| compound | symmetry | theory | result |
|---|---|---|---|
| Y$_{3}$NbO$_{7}$ | Pnma, orthorhombic | MACE-MPA-0 (machine-learned potential) | unit cell volume (Z = 4) 603.5 Å³ |
| Ag2ZnSiS4 | Pmn21 | r²SCAN | unit cell volume (16 atoms) 332.3 Å³ |
| CuZnP | P6$_{3}$mc, hexagonal | r²SCAN | unit cell volume 95.70 Å³; number of formula units Z 2 |
| Fr$_{2}$AgAsBr$_{6}$ | Fm-3m, cubic | r²SCAN+rVV10 | unit cell volume (40 atoms) 1300 Å³ |
| Ba$_{3}$CS | C2/m, monoclinic | r²SCAN | unit cell volume (Z = 4) 752.6 Å³ |
| In2GaAl3P6 | Cm | LDA | unit cell volume 518.7 Å³; number of atoms in the cell 24 |
| Na$_{2}$PdBr$_{6}$ | R-3, rhombohedral | r²SCAN+D3(BJ) | unit cell volume (hexagonal axes) 732.9 Å³; number of atoms in the cell 27; volume per atom 27.14 Å³ |
| cesium metavanadate | Pbcm, orthorhombic | r²SCAN | unit cell volume 388.2 Å³; number of formula units Z 4 |